Calculated properties

Compound, Symmetry, Case, Theory, Remark, Result
Co2 Fe1 Sc1, No. 166, -, r2SCAN meta-GGA, -, electric field gradient (EFG) Vzz at cobalt nuclei 5.73 ×10²¹ V/m²; quadrupole asymmetry parameter for cobalt 0.52; absolute value of eQV_zz/h at the cobalt nucleus 58.2 MHz; highest nuclear quadrupole resonance frequency of cobalt 12.1 MHz
Fe1 Ir1 O6 Sc1, No. 163, -, r2SCAN+U shifted to the HSE06 gap, -, real part of the refractive index at 589 nm with the electric field perpendicular to c 4.09; refractive index for 589 nm light polarised parallel to the c-axis 4.56
In1 Nb3 S6, No. 182, -, "r2SCAN, from the Fermi surface", -, average plasma frequency 2.05 eV
Ge1 Si2 Ta3 W3, No. 189, -, r2SCAN meta-GGA, -, heat of formation -0.29 eV/atom
MoC, Cmcm, at 8 GPa, HSE12, -, N(E) within ~0.2 eV of EF 0.337 states/eV per atom; Fermi velocity averaged over the Fermi surface 8.017 10⁵ m/s
B12 Y1, No. 225, at T = 300 K, r2SCAN meta-GGA, -, median mean free path of heat-carrying phonons 45 nm; median group velocity of heat-carrying phonons 6.5 km s⁻¹; median relaxation time of heat-carrying phonons 9.0 ps
SrLaFeSnO6, Pc, -, r2SCAN+U and HSE06, -, electronic dielectric constant 4.45; ε_ion 18.6; refractive index n 2.11; birefringence 0.017; sub-bandgap reflectance 0.127; electronic polarizability αe 16.4 Å³ per formula unit
skutterudite SrRu4Sb12, -, -, r2SCAN meta-GGA, -, density of states at the Fermi level with spin-orbit coupling 0.45 per eV per atom
InGaTe2, -, "neutral Ga vacancy in a sheet, 36-atom cell", r2SCAN+D3(BJ), doubtful, vacuum work function 5.50 eV
CaFeN3, Pmma, -, r2SCAN meta-GGA, -, minimum N–N interatomic distance 1.16 Å; nearest-neighbour Fe–N distance 1.79 Å; nearest-neighbour Ca–N distance 2.49 Å
Ge6 S1 Se6 Sn1, No. 160, -, r2SCAN meta-GGA, -, heat of formation -0.20 eV/atom
As4 Hf2 Pd4 Ti1, No. 6, -, r2SCAN meta-GGA, -, volume per atom 17.5 Å³ per atom